Computed values

TeO₃ (No. 62); DFT-r2SCAN; 50 K vibrational entropy 2.0 J/(mol K); 100 K vibrational entropy 11.6 J/(mol K); 200 K vibrational entropy 38.8 J/(mol K); 298 K vibrational entropy 64.0 J/(mol K); 600 K vibrational entropy 121.2 J/(mol K); 1000 K vibrational entropy 169.2 J/(mol K) [experimental value: TeO3 (R-3c): standard entropy = 63.48 J/(mol K) (298 K)]
aluminum chloride AlCl₄ (No. 12); r2SCAN+rVV10; Cv(50 K) 36.0 J/(mol K); Cv(100 K) 67.0 J/(mol K); Cv(200 K) 99.5 J/(mol K); Cv(298 K) 111.5 J/(mol K); Cv(600 K) 121.0 J/(mol K); Cv(1000 K) 123.5 J/(mol K)
Sc₄Co₃Cu intermetallic (No. 123); DFT-r2SCAN; E_above_hull 0.0 meV atom⁻¹; cohesive energy 4.57 eV per atom; N(EF) 0.46 per eV per atom; Sommerfeld constant without mass enhancement 8.64 mJ/(mol K²); volumetric mass density 5.47 g/cm^3
Rh₂FeIn intermetallic (No. 123); DFT-r2SCAN; E_above_hull 8 meV atom⁻¹; cohesive energy 4.85 eV per atom; N(EF) 0.32 per eV per atom; Sommerfeld constant without mass enhancement 3.00 mJ/(mol K²); volumetric mass density 10.46 g/cm^3
iron boride Fe₃B₂ (No. 71); DFT-r2SCAN; E_above_hull 85 meV atom⁻¹; cohesive energy 5.44 eV per atom; N(EF) 0.48 per eV per atom; Sommerfeld constant without mass enhancement 5.65 mJ/(mol K²); volumetric mass density 7.01 g/cm^3
Pd3Au2Bi (P-3m1); DFT-r2SCAN; E_above_hull 20 meV atom⁻¹; cohesive energy 3.74 eV per atom; N(EF) 0.40 per eV per atom; Sommerfeld constant without mass enhancement 5.70 mJ/(mol K²); volumetric mass density 14.58 g/cm^3; DFT+SOC formation energy -0.127 eV per atom
plutonium ruthenium boride PuRuB₄ (No. 55); DFT-r2SCAN; E_above_hull 5 meV atom⁻¹; cohesive energy 6.32 eV per atom; N(EF) 0.35 per eV per atom; Sommerfeld constant without mass enhancement 4.92 mJ/(mol K²); volumetric mass density 10.48 g/cm^3; DFT+SOC formation energy -0.622 eV per atom
glassy Si₁₉.₃La₁₄.₃Zr₂.₁O₆₄.₃; r2SCAN+rVV10 (remark: a learned potential made the glass); vibrational entropy (300 K) 2.27 k_B per atom; ZPE 82.2 meV atom⁻¹